Simulation summary

| crystal | functional | remark | result |
|---|---|---|---|
| NiSn with 1 of 10 Ni atoms replaced by Cu | r²SCAN | - | volumetric change from elements to compound -10.23 %; ΔfH -0.2509 eV/atom; energy relative to the lowest-energy decomposition products -0.0003 eV/atom |
| PtIn2 with 6 of 14 In atoms replaced by Pb | r²SCAN | - | volumetric change from elements to compound -1.94 %; ΔfH -0.435 eV/atom; energy relative to the lowest-energy decomposition products 0.0103 eV/atom |
| Au5Sn | r²SCAN | - | volumetric change from elements to compound -4.27 %; ΔfH -16.14 kJ/mol; energy relative to the lowest-energy decomposition products 21.06 kJ/mol; Young's modulus (Y) 48.600 GPa; K 130.1 GPa; polycrystalline shear modulus 16.9 GPa |
| Ni2Ga with 2 of 8 Ga atoms replaced by Sn | r²SCAN | - | volumetric change from elements to compound -15.1 %; ΔfH -0.257 eV/atom; energy relative to the lowest-energy decomposition products 0.052 eV/atom |
| PdSn3 with 4 of 8 Pd atoms replaced by Ni | r²SCAN | - | volumetric change from elements to compound -7.31 %; ΔfH -0.2069 eV/atom; energy relative to the lowest-energy decomposition products 0.0219 eV/atom |
| Ag9In4:Cu,Al (7 Cu_Ag per 36 Ag sites, 3 Al_In per 16 In sites) | r²SCAN | - | volumetric change from elements to compound -6.19 %; ΔfH -0.0534 eV/atom; energy relative to the lowest-energy decomposition products 0.035 eV/atom |
| Cu3Sn with 6 of 30 Cu atoms replaced by Ag | r²SCAN | - | volumetric change from elements to compound -7.83 %; ΔfH 0.0238 eV/atom; energy relative to the lowest-energy decomposition products 0.050 eV/atom |
| AuAl with 6 of 12 Al atoms replaced by Pb | r²SCAN | it fails the test of stability | volumetric change from elements to compound 2.72 %; ΔfH -0.225 eV/atom; energy relative to the lowest-energy decomposition products 0.027 eV/atom |
| Cu3Sn:Au,In (3 Au_Cu per 30 Cu sites, 2 In_Sn per 10 Sn sites) | r²SCAN | - | volumetric change from elements to compound -8.52 %; ΔfH -0.0139 eV/atom; energy relative to the lowest-energy decomposition products 0.046 eV/atom |
| CuGa2 with Zn on 1 of 7 Cu sites | r²SCAN | - | volumetric change from elements to compound -7.94 %; ΔfH -0.0566 eV/atom; energy relative to the lowest-energy decomposition products 0.013 eV/atom |
| Au3In with Ga on 3 of 6 In sites | r²SCAN | it fails the test of stability | volumetric change from elements to compound -2.63 %; ΔfH -0.0994 eV/atom; energy relative to the lowest-energy decomposition products 0.027 eV/atom |
| CuSn with 4 of 10 Sn atoms replaced by Zn | r²SCAN | it fails the test of stability | volumetric change from elements to compound -1.48 %; ΔfH 0.0318 eV/atom; energy relative to the lowest-energy decomposition products 0.10 eV/atom |
| Ag3Sb phase | r²SCAN | - | volumetric change from elements to compound -6.73 %; ΔfH 16.92 kJ/mol; energy relative to the lowest-energy decomposition products 16.8 kJ/mol; Young's modulus (Y) 53.7 GPa; K 84 GPa; polycrystalline shear modulus 19 GPa |
| Fe3Sn2 with 6 of 12 Fe atoms replaced by Ni | r²SCAN | it fails the test of stability | volumetric change from elements to compound -9.79 %; ΔfH -0.0889 eV/atom; energy relative to the lowest-energy decomposition products 0.083 eV/atom |
| AuPb2 | r²SCAN | - | volumetric change from elements to compound -1.48 %; ΔfH -23.61 kJ/mol; energy relative to the lowest-energy decomposition products -5.52 kJ/mol; Young's modulus (Y) 33.100 GPa; K 63.1 GPa; polycrystalline shear modulus 11.7 GPa |
| Cu6Sn5:Ni,Bi (5 Ni_Cu per 12 Cu sites, 5 Bi_Sn per 10 Sn sites) | r²SCAN | it fails the test of stability | volumetric change from elements to compound -12.2 %; ΔfH -0.0198 eV/atom; energy relative to the lowest-energy decomposition products 0.10 eV/atom |